Calculated properties

Within r2SCAN, La8IrPt2 (C2/m) is found to have a La 5d partial density of states at the Fermi level per eV per La atom of 0.92, a La 4f partial density of states at the Fermi level per eV per La atom of 0.096, an Ir 5d partial density of states at the Fermi level per eV per Ir atom of 0.14 and a Pt 5d partial density of states at the Fermi level per eV per Pt atom of 0.11.

Within r2SCAN, ScTiSnN (P63mc) is found to have a Sc 3d partial density of states at the Fermi level per eV per Sc atom of 0.47, a Ti 3d partial density of states at the Fermi level per eV per Ti atom of 0.96, a Sn 5s partial density of states at the Fermi level per eV per Sn atom of 0.029, a Sn 5p partial density of states at the Fermi level per eV per Sn atom of 0.23 and a N 2p partial density of states at the Fermi level per eV per N atom of 0.052.

Within r2SCAN, Ca5Pd4 (C2/m) is found to have a Ca 3d partial density of states at the Fermi level per eV per Ca atom of 0.27 and a Pd 4d partial density of states at the Fermi level per eV per Pd atom of 0.10.

Within r2SCAN, La2Pd6Ga (R-3m) is found to have a La 5d partial density of states at the Fermi level per eV per La atom of 0.52, a La 4f partial density of states at the Fermi level per eV per La atom of 0.042, a Pd 4d partial density of states at the Fermi level per eV per Pd atom of 0.11, a Ga 4s partial density of states at the Fermi level per eV per Ga atom of 0.052 and a Ga 4p partial density of states at the Fermi level per eV per Ga atom of 0.33.

Within r2SCAN, CrCo3 (Pmmn) is found to have a Cr 3d partial density of states at the Fermi level per eV per Cr atom of 0.69 and a Co 3d partial density of states at the Fermi level per eV per Co atom of 0.60.

Sc3AgN (Imma) was studied in r2SCAN, where its Sc 3d partial density of states at the Fermi level per eV per Sc atom equals 1.14, its Ag 4d partial density of states at the Fermi level per eV per Ag atom equals 0.063 and its N 2p partial density of states at the Fermi level per eV per N atom equals 0.038.

Nb2Ni2Pd (P4/mbm) was studied in r2SCAN, where its Nb 4d partial density of states at the Fermi level per eV per Nb atom equals 1.35, its Ni 3d partial density of states at the Fermi level per eV per Ni atom equals 0.50 and its Pd 4d partial density of states at the Fermi level per eV per Pd atom equals 0.59.

Tb4ZrAl15 (R-3m) was studied in r2SCAN, where its Tb 5d partial density of states at the Fermi level per eV per Tb atom equals 0.34, its Zr 4d partial density of states at the Fermi level per eV per Zr atom equals 0.48 and its Al 3p partial density of states at the Fermi level per eV per Al atom equals 0.15.

BaLaRuIn2 (P4/mmm) was studied in r2SCAN, where its Ba 5d partial density of states at the Fermi level per eV per Ba atom equals 1.07, its La 5d partial density of states at the Fermi level per eV per La atom equals 0.26, its La 4f partial density of states at the Fermi level per eV per La atom equals 0.14, its Ru 4d partial density of states at the Fermi level per eV per Ru atom equals 0.92, its In 5s partial density of states at the Fermi level per eV per In atom equals 0.025 and its In 5p partial density of states at the Fermi level per eV per In atom equals 0.52.

Within r2SCAN, Ti3C (Immm) is found to have a Ti 3d partial density of states at the Fermi level per eV per Ti atom of 1.06 and a C 2p partial density of states at the Fermi level per eV per C atom of 0.10.

V12PdSn3 (Pmmm) was studied in r2SCAN, where its V 3d partial density of states at the Fermi level per eV per V atom equals 1.13, its Pd 4d partial density of states at the Fermi level per eV per Pd atom equals 0.32, its Sn 5s partial density of states at the Fermi level per eV per Sn atom equals 0.013 and its Sn 5p partial density of states at the Fermi level per eV per Sn atom equals 0.17.

SrAuGa (P63/mmc) was studied in r2SCAN, where its Sr 4d partial density of states at the Fermi level per eV per Sr atom equals 0.40, its Au 5d partial density of states at the Fermi level per eV per Au atom equals 0.098, its Ga 4s partial density of states at the Fermi level per eV per Ga atom equals 0.038 and its Ga 4p partial density of states at the Fermi level per eV per Ga atom equals 0.98.

Within r2SCAN, Au4In2SnBi (Fmmm) is found to have an Au 5d partial density of states at the Fermi level per eV per Au atom of 0.078, an In 5s partial density of states at the Fermi level per eV per In atom of 0.13, an In 5p partial density of states at the Fermi level per eV per In atom of 0.40, a Sn 5s partial density of states at the Fermi level per eV per Sn atom of 0.087, a Sn 5p partial density of states at the Fermi level per eV per Sn atom of 0.53 and a Bi 6s partial density of states at the Fermi level per eV per Bi atom of 0.038.

Within r2SCAN, MnFeP2 (Pmc21) is found to have a Mn 3d partial density of states at the Fermi level per eV per Mn atom of 0.56, a Fe 3d partial density of states at the Fermi level per eV per Fe atom of 0.45 and a P 3p partial density of states at the Fermi level per eV per P atom of 0.086.

Within r2SCAN, ZrFe2P2 (P-3m1) is found to have a Zr 4d partial density of states at the Fermi level per eV per Zr atom of 0.55, a Fe 3d partial density of states at the Fermi level per eV per Fe atom of 1.03 and a P 3p partial density of states at the Fermi level per eV per P atom of 0.12.

Within r²SCAN+rVV10, YScBiTe (R3m) is found to have an Y 4d partial density of states at the Fermi level per eV per Y atom of 0.73, a Sc 3d partial density of states at the Fermi level per eV per Sc atom of 0.50, a Bi 6s partial density of states at the Fermi level per eV per Bi atom of 0.003, a Bi 6p partial density of states at the Fermi level per eV per Bi atom of 0.045, a Te 5s partial density of states at the Fermi level per eV per Te atom of 0.002 and a Te 5p partial density of states at the Fermi level per eV per Te atom of 0.034.

Within r2SCAN, τ-Hf2Ni21B6 is found to have a Hf 5d partial density of states at the Fermi level per eV per Hf atom of 0.38, a Ni 3d partial density of states at the Fermi level per eV per Ni atom of 0.71 and a B 2p partial density of states at the Fermi level per eV per B atom of 0.26.

Within r²SCAN+rVV10, Sn8Sb3 (R-3m) is found to have a Sn 5s partial density of states at the Fermi level per eV per Sn atom of 0.078, a Sn 5p partial density of states at the Fermi level per eV per Sn atom of 0.39, a Sb 5s partial density of states at the Fermi level per eV per Sb atom of 0.037 and a Sb 5p partial density of states at the Fermi level per eV per Sb atom of 0.38.

Within r2SCAN, YAlGe (I4/mmm) is found to have an Y 4d partial density of states at the Fermi level per eV per Y atom of 0.58, an Al 3p partial density of states at the Fermi level per eV per Al atom of 0.26, a Ge 4s partial density of states at the Fermi level per eV per Ge atom of 0.016 and a Ge 4p partial density of states at the Fermi level per eV per Ge atom of 0.24.

Within r2SCAN, Sc3HfFe8 (R3m) is found to have a Sc 3d partial density of states at the Fermi level per eV per Sc atom of 0.19, a Hf 5d partial density of states at the Fermi level per eV per Hf atom of 0.27 and a Fe 3d partial density of states at the Fermi level per eV per Fe atom of 0.19.

Within r2SCAN, Ta6MnRu (I4/mmm) is found to have a Ta 5d partial density of states at the Fermi level per eV per Ta atom of 0.43, a Mn 3d partial density of states at the Fermi level per eV per Mn atom of 0.46 and a Ru 4d partial density of states at the Fermi level per eV per Ru atom of 0.22.

Within r²SCAN+rVV10, Sr2LaTe3 (P-3m1) is found to have a Sr 4d partial density of states at the Fermi level per eV per Sr atom of 0.20, a La 5d partial density of states at the Fermi level per eV per La atom of 1.12, a La 4f partial density of states at the Fermi level per eV per La atom of 0.18, a Te 5s partial density of states at the Fermi level per eV per Te atom of 0.002 and a Te 5p partial density of states at the Fermi level per eV per Te atom of 0.046.

NiPd12Bi3 (P4/mmm) was studied in r2SCAN, where its Ni 3d partial density of states at the Fermi level per eV per Ni atom equals 3.04, its Pd 4d partial density of states at the Fermi level per eV per Pd atom equals 0.24, its Bi 6s partial density of states at the Fermi level per eV per Bi atom equals 0.029 and its Bi 6p partial density of states at the Fermi level per eV per Bi atom equals 0.22.

V6W5Cr (Immm) was studied in r2SCAN, where its V 3d partial density of states at the Fermi level per eV per V atom equals 0.74, its W 5d partial density of states at the Fermi level per eV per W atom equals 0.47 and its Cr 3d partial density of states at the Fermi level per eV per Cr atom equals 0.89.

Within r2SCAN, LaRuGa4 (Cmcm) is found to have a La 5d partial density of states at the Fermi level per eV per La atom of 0.48, a La 4f partial density of states at the Fermi level per eV per La atom of 0.078, a Ru 4d partial density of states at the Fermi level per eV per Ru atom of 0.79, a Ga 4s partial density of states at the Fermi level per eV per Ga atom of 0.035 and a Ga 4p partial density of states at the Fermi level per eV per Ga atom of 0.26.

Within r2SCAN, HfTa5 (Cmmm) is found to have a Hf 5d partial density of states at the Fermi level per eV per Hf atom of 1.26 and a Ta 5d partial density of states at the Fermi level per eV per Ta atom of 1.23.

Within r2SCAN, Ti5Co4Zn (P4/mmm) is found to have a Ti 3d partial density of states at the Fermi level per eV per Ti atom of 0.87, a Co 3d partial density of states at the Fermi level per eV per Co atom of 0.23 and a Zn 3d partial density of states at the Fermi level per eV per Zn atom of 0.014.

Within r2SCAN, Ta2RhPd (I4/mmm) is found to have a Ta 5d partial density of states at the Fermi level per eV per Ta atom of 0.90, a Rh 4d partial density of states at the Fermi level per eV per Rh atom of 0.50 and a Pd 4d partial density of states at the Fermi level per eV per Pd atom of 0.21.

Within r2SCAN, MgNb2C (P63/mmc) is found to have a Nb 4d partial density of states at the Fermi level per eV per Nb atom of 0.56 and a C 2p partial density of states at the Fermi level per eV per C atom of 0.041.

Within r2SCAN, CaFeRhAs2 (I-4m2) is found to have a Ca 3d partial density of states at the Fermi level per eV per Ca atom of 0.30, a Fe 3d partial density of states at the Fermi level per eV per Fe atom of 1.48, a Rh 4d partial density of states at the Fermi level per eV per Rh atom of 0.80, an As 4s partial density of states at the Fermi level per eV per As atom of 0.029 and an As 4p partial density of states at the Fermi level per eV per As atom of 0.30.

Mg3RuPd2Sn3 (P-62m) was studied in r2SCAN, where its Ru 4d partial density of states at the Fermi level per eV per Ru atom equals 1.04, its Pd 4d partial density of states at the Fermi level per eV per Pd atom equals 0.14, its Sn 5s partial density of states at the Fermi level per eV per Sn atom equals 0.074 and its Sn 5p partial density of states at the Fermi level per eV per Sn atom equals 0.41.

V3CoNi4 (I4/mmm) was studied in r2SCAN, where its V 3d partial density of states at the Fermi level per eV per V atom equals 0.86, its Co 3d partial density of states at the Fermi level per eV per Co atom equals 0.47 and its Ni 3d partial density of states at the Fermi level per eV per Ni atom equals 0.40.